- cubic Cl3CsSr, p-type carriers: r²SCAN + spin-orbit coupling highest power factor over relaxation time (300 K) 24 ×10¹⁰ W/(m K² s), highest power factor over relaxation time (600 K) 40 ×10¹⁰ W/(m K² s), highest power factor over relaxation time (900 K) 45 ×10¹⁰ W/(m K² s)
- orthorhombic O3Te [Pnna], n-type carriers: HSE06 + spin-orbit coupling highest power factor over relaxation time (300 K) 2.7 ×10¹⁰ W/(m K² s), highest power factor over relaxation time (600 K) 7.5 ×10¹⁰ W/(m K² s), highest power factor over relaxation time (900 K) 13 ×10¹⁰ W/(m K² s)
- antifluorite Rb2O [Fm-3m], electrons: HSE06 + spin-orbit coupling highest power factor over relaxation time (300 K) 2.5 ×10¹⁰ W/(m K² s), highest power factor over relaxation time (600 K) 7.0 ×10¹⁰ W/(m K² s), highest power factor over relaxation time (900 K) 13 ×10¹⁰ W/(m K² s)
- CaSnV2O8 [C2/m], electrons: r²SCAN + spin-orbit coupling highest power factor over relaxation time (300 K) 17 ×10¹⁰ W/(m K² s), highest power factor over relaxation time (600 K) 27 ×10¹⁰ W/(m K² s), highest power factor over relaxation time (900 K) 30 ×10¹⁰ W/(m K² s)
- YMgTl [P-62m], electrons: r²SCAN + spin-orbit coupling (remark: The undoped crystal's own electrons and holes change the coefficient by 10 μV/K or more up to 10²⁰ per cm³ at 300 K, up to 10²¹ at 600 K and up to 10²¹ at 900 K, and the second set's often at heavier doping and lower temperature too. Those values hang on the overlap, and on giving electrons and holes the same relaxation time. r2SCAN can close a real gap. HSE06 gives these bands no gap) highest power factor over relaxation time (300 K) 7.4 ×10¹⁰ W/(m K² s), highest power factor over relaxation time (600 K) 21 ×10¹⁰ W/(m K² s), highest power factor over relaxation time (900 K) 25 ×10¹⁰ W/(m K² s)
- tetragonal AgBiF4 [P4/mmm], n-type carriers: r²SCAN + spin-orbit coupling highest power factor over relaxation time (300 K) 3.2 ×10¹⁰ W/(m K² s), highest power factor over relaxation time (600 K) 8.9 ×10¹⁰ W/(m K² s), highest power factor over relaxation time (900 K) 16 ×10¹⁰ W/(m K² s)
- trigonal MgO6Ta2 [P321], n-type carriers: r²SCAN + spin-orbit coupling highest power factor over relaxation time (300 K) 9.1 ×10¹⁰ W/(m K² s), highest power factor over relaxation time (600 K) 16 ×10¹⁰ W/(m K² s), highest power factor over relaxation time (900 K) 21 ×10¹⁰ W/(m K² s)
- MgSc2S4 [Fd-3m], holes: HSE06 + spin-orbit coupling highest power factor over relaxation time (with a coefficient of at least 100 microvolt per K, 300 K) 11 ×10¹⁰ W/(m K² s)
- monoclinic Cu3RbS2 [C2/m], p-type carriers: HSE06 + spin-orbit coupling highest power factor over relaxation time (300 K) 18 ×10¹⁰ W/(m K² s), highest power factor over relaxation time (600 K) 29 ×10¹⁰ W/(m K² s), highest power factor over relaxation time (900 K) 39 ×10¹⁰ W/(m K² s)
- tetragonal Ge5SeTe4 [I4/mmm], p-type carriers: HSE06 + spin-orbit coupling highest power factor over relaxation time (300 K) 34 ×10¹⁰ W/(m K² s), highest power factor over relaxation time (600 K) 86 ×10¹⁰ W/(m K² s), highest power factor over relaxation time (900 K) 140 ×10¹⁰ W/(m K² s)
- monoclinic Ag2F6Ge [P21/c], n-type carriers: HSE06 + spin-orbit coupling highest power factor over relaxation time (300 K) 3.1 ×10¹⁰ W/(m K² s), highest power factor over relaxation time (600 K) 8.6 ×10¹⁰ W/(m K² s), highest power factor over relaxation time (900 K) 16 ×10¹⁰ W/(m K² s)
- orthorhombic B2InNbO6 [Pmn21], p-type carriers: r²SCAN + spin-orbit coupling highest power factor over relaxation time (300 K) 6.1 ×10¹⁰ W/(m K² s), highest power factor over relaxation time (600 K) 14 ×10¹⁰ W/(m K² s), highest power factor over relaxation time (900 K) 22 ×10¹⁰ W/(m K² s)
- monoclinic KP2S6Sb [P21], p-type carriers: r²SCAN + spin-orbit coupling highest power factor over relaxation time (with a coefficient of at least 100 microvolt per K, 300 K) 5.0 ×10¹⁰ W/(m K² s)
- orthorhombic Cu2S3Si [Imm2], p-type carriers: HSE06 + spin-orbit coupling highest power factor over relaxation time (300 K) 12 ×10¹⁰ W/(m K² s), highest power factor over relaxation time (600 K) 22 ×10¹⁰ W/(m K² s), highest power factor over relaxation time (900 K) 31 ×10¹⁰ W/(m K² s)